First-principles data

Calculations on zirconium replacing scandium in KScO2 (R-3m) (at the defect's most favorable μ limit) with r²SCAN with HSE06 band edges (remark: further charges may be stable) yield an energy of defect formation with the Fermi level at the gap centre of -1.20 eV.
Calculations on a hydrogen interstitial in Mg4Se3S (Pmn21) (at the defect's most favorable μ limit) with r²SCAN+rVV10 with HSE06 band edges yield an energy of defect formation with the Fermi level at the gap centre of 2.05 eV.
With r²SCAN with HSE06 band edges, we obtain for antisite nitrogen on the oxygen sublattice in Ge2ON2 (Cmc21) (chemical potentials set by the host's decomposition products) an energy of defect formation with the Fermi level at the gap centre of 2.16 eV.
Calculations on samarium replacing gold in Au2(Se2O5)(SeO3)2 (C2/c) (4c site (0.25, 0.25, 0), in equilibrium with the host's decomposition products) with r²SCAN with HSE06 band edges yield an energy of defect formation with the Fermi level at the gap centre of 1.02 eV.
With r²SCAN with HSE06 band edges, we obtain for nitrogen replacing sulfur in SrCa5S6 (C2/m) (Wyckoff site 8j, x = 0.24, y = 0.33, z = 0.75, optimal growth conditions for forming the defect) an energy of defect formation with the Fermi level at the gap centre of 1.37 eV.
Calculations on a hydrogen interstitial in WMoS4 (Cmm2) (at the defect's most favorable μ limit) with r²SCAN+rVV10 with HSE06 band edges yield an energy of defect formation with the Fermi level at the gap centre of 2.13 eV.
Calculations on neodymium replacing tin in α-SnO (at the defect's most favorable μ limit) with r²SCAN+rVV10 with HSE06 band edges (remark: further charges may be stable) yield an energy of defect formation with the Fermi level at the gap centre of 1.84 eV.
Calculations on a vacancy on the niobium sublattice in Cu6NbVTe8 (P-42m) (at the defect's most favorable μ limit) with r²SCAN+rVV10 with HSE06 band edges (remark: further charges may be stable) yield an energy of defect formation with the Fermi level at the gap centre of 1.62 eV.
With r²SCAN with HSE06 band edges, we obtain for yttrium replacing barium in Ba2CaF6 (Immm) (at the defect's most favorable μ limit) an energy of defect formation with the Fermi level at the gap centre of -2.80 eV.
With r²SCAN with HSE06 band edges, we obtain for carbon replacing oxygen in AgNO3 (R3c) (chemical potentials set by the host's decomposition products) an energy of defect formation with the Fermi level at the gap centre of 8.34 eV.
Calculations on lithium replacing zinc in ZnGa4As4S (R3m) (at the defect's most favorable μ limit) with r²SCAN with HSE06 band edges yield an energy of defect formation with the Fermi level at the gap centre of -0.23 eV.
Calculations on chromium replacing gallium in Ga3AlSb4 (P-43m) (at the defect's most favorable μ limit) with r²SCAN+rVV10 with HSE06 band edges yield an energy of defect formation with the Fermi level at the gap centre of 1.51 eV.
With r²SCAN+rVV10 with HSE06 band edges, we obtain for interstitial H in TlNdS2 (R-3m) (in the growth that favours it most) an energy of defect formation with the Fermi level at the gap centre of 1.49 eV.
With r²SCAN with HSE06 band edges, we obtain for a vacancy on the nitrogen sublattice in WN2 (Fd-3m) (chemical potentials set by the host's decomposition products) an energy of defect formation with the Fermi level at the gap centre of 2.19 eV.
Calculations on nitrogen replacing selenium in Cu6SnWSe8 (F-43m) (16e position (0.88, 0.88, 0.88), grown under conditions most conducive to this defect) with r²SCAN with HSE06 band edges yield an energy of defect formation with the Fermi level at the gap centre of 2.02 eV.
With r²SCAN+rVV10 with HSE06 band edges, we obtain for a hydrogen interstitial in BaSe2 (C2/c) (at the defect's most favorable μ limit) an energy of defect formation with the Fermi level at the gap centre of 1.38 eV.
Calculations on phosphorus replacing arsenic in BeAs2 (C2/c) (Wyckoff site 8f, x = 0.17, y = 0.06, z = 0.93, optimal growth conditions for forming this defect) with r²SCAN with HSE06 band edges yield an energy of defect formation with the Fermi level at the gap centre of 0.04 eV.
With r²SCAN with HSE06 band edges, we obtain for a vacancy on the oxygen sublattice in KNa2O(OH) (I4mm) (lattice site 2a (0 0 0.36), growth environment most favourable for its incorporation) (remark: further charges may be stable) an energy of defect formation with the Fermi level at the gap centre of 0.66 eV.
Calculations on nitrogen replacing tin in Ba2Sn (Pnma) (at the defect's most favorable μ limit) with r²SCAN with HSE06 band edges yield an energy of defect formation with the Fermi level at the gap centre of 1.06 eV.
Calculations on Ca vacancy in CaIn2P2 (P63/mmc) (in the growth that favours it most) with r²SCAN with HSE06 band edges (remark: further charges may be stable) yield an energy of defect formation with the Fermi level at the gap centre of 0.36 eV.
Calculations on Al on Hf's site in Hf2ON2 (P1) (site 1a at 0.3 0.04 0.75, in the growth that favours it most) with r²SCAN with HSE06 band edges (remark: further charges may be stable) yield an energy of defect formation with the Fermi level at the gap centre of 2.25 eV.
Calculations on fluorine replacing oxygen in trirutile MgTa2O6 (Wyckoff site 8j, x = 0.3, y = 0.3, z = 0.32, optimal growth conditions for forming the defect) with r²SCAN with HSE06 band edges (remark: further charges may be stable) yield an energy of defect formation with the Fermi level at the gap centre of -1.08 eV.
With r²SCAN with HSE06 band edges, we obtain for magnesium replacing yttrium in γ-Y2Si2O7 (P21/c) (at the defect's most favorable μ limit) (remark: further charges may be stable) an energy of defect formation with the Fermi level at the gap centre of 0.15 eV.
Calculations on Ge vacancy in SnGeTe2 (R3m) (in the growth that favours it most) with r²SCAN+rVV10 with HSE06 band edges (remark: Its formation energy is below zero at every Fermi level, so either the crystal takes up this defect in bulk, or a competing phase that would limit it isn't listed) yield an energy of defect formation with the Fermi level at the gap centre of -0.44 eV.